DFT results

compound & space group & theory & remark & result \\
\hline
Fe2Mo & P63/mmc & GGA-PBEsol & doubtful & cell volume (Z = 4) 140.8 Å³; volume per atom 11.73 Å³ \\
C$_{3}$Hf$_{3}$N$_{2}$Nb$_{2}$ & I4/mmm & r²SCAN & - & cell volume 233.6 Å³; number of formula units Z 2 \\